First-principles data

With r²SCAN, we obtain for Co6 Ta1 W1 (P-6m2) a magnetization M of 0.00 μB/atom.
Calculations on Eu1 O6 Pd1 Te1 (P312) with r²SCAN yield a magnetization M of 0.78 μB/atom.
Calculations on ordered Mg0.25Cd0.75Te (Amm2) with r²SCAN+rVV10 yield a magnetization M of 0.00 μB/atom.
Calculations on Co1 Cu8 (I4/mmm) with r²SCAN yield a magnetization M of 0.20 μB/atom.
With r²SCAN+U, we obtain for Bi16ZnNi7O48 (C2/m) (remark: the magnetic order is undecided) a magnetization M of 0.03 μB/atom.
Calculations on Mo2 S2 Se4 Ta1 (R3m) with r²SCAN+rVV10 yield a magnetization M of 0.06 μB/atom.
With SCAN+rVV10, we obtain for Ca1 Mn2 Sn2 (I4/mmm) a magnetization M of 0.00 μB/atom.
Calculations on Cu1 F6 Os1 (P-31c) with r²SCAN yield a magnetization M of 0.38 μB/atom.
With r²SCAN, we obtain for Ba1 Ca1 O4 Si1 (P3) a magnetization M of 0.00 μB/atom.
With rev-vdW-DF2, we obtain for CdCl2-type nickel(II) iodide (R-3m) (remark: in its own antiferromagnetic order) a magnetization M of 0.00 μB/atom.
Calculations on (AsF3)(BF3) (P21/c) with r²SCAN+rVV10 yield a magnetization M of 0.00 μB/atom.
With r²SCAN+U+rVV10, we obtain for Ga1 Mo1 O3 (P2_1/m) a magnetization M of 0.00 μB/atom.
With r²SCAN+rVV10, we obtain for Cu1 Li1 Np1 Te3 (Pmma) a magnetization M of 0.00 μB/atom.
With r²SCAN, we obtain for Fe3 N1 Ti3 (Fd-3m) a magnetization M of 0.62 μB/atom.
Calculations on TiBiS2 (P-6m2) with r²SCAN yield a magnetization M of 0.23 μB/atom.
With r²SCAN, we obtain for orthorhombic Ti3Sn a magnetization M of 0.00 μB/atom.
With r²SCAN+U, we obtain for F6 K1 Mo1 Tl2 (Fm-3m) (remark: the magnetic order is undecided) a magnetization M of 0.30 μB/atom.
Calculations on Ca1 Cu1 La1 (I4mm) with r²SCAN+rVV10 yield a magnetization M of 0.16 μB/atom.
Calculations on Cr1 In1 Ru2 (R-3m) with PBEsol+SOC (remark: not the ground state) yield a magnetization M of 0.00 μB/atom.
Calculations on Rb6SrF8 (Fm-3m) with r²SCAN yield a magnetization M of 0.00 μB/atom.
With r²SCAN, we obtain for Co1 Ir2 Ni1 (C2/m) a magnetization M of 0.93 μB/atom.
Calculations on LaScSn (I4/mmm) with r²SCAN yield a magnetization M of 0.33 μB/atom.
Calculations on NiRhPt (Cmcm) with r²SCAN yield a magnetization M of 0.74 μB/atom.
With r²SCAN+U, we obtain for infinite-layer CaCuO2 a magnetization M of 0.00 μB/atom.
With HSE06+D3, we obtain for VCl3 (vanadium(III) chloride) (R-3) a magnetization M of 0.50 μB/atom.
Calculations on Cu2 Sc1 Te4 Y1 (P2/m) with r²SCAN+rVV10 yield a magnetization M of 0.00 μB/atom.
With r²SCAN+U+rVV10, we obtain for Cu4 Ge3 O12 Si1 (Pmm2) a magnetization M of 0.00 μB/atom.
With rev-vdW-DF2, we obtain for CuS2C2O6H6 (P-1) a magnetization M of 0.06 μB/atom.
With r²SCAN+rVV10, we obtain for Na4 S8 U3 (R-3m) a magnetization M of 0.40 μB/atom.
Calculations on BiAsO4 (P21/m) with r²SCAN+rVV10 yield a magnetization M of 0.00 μB/atom.
With r²SCAN+D3(BJ), we obtain for Nb1 S6 Sn1 V1 (Cm) a magnetization M of 0.22 μB/atom.
Calculations on F7 O1 P1 (P-1) with r²SCAN+rVV10 yield a magnetization M of 0.00 μB/atom.